With DFT-PBEsol, we obtain for HfVNi2Ge4 [P4mm] a magnetization M of 0.10 μB per atom. With DFT-r2SCAN, we obtain for MgMn3CoNi3 [Pmmm] a magnetization M of 1.75 μB per atom.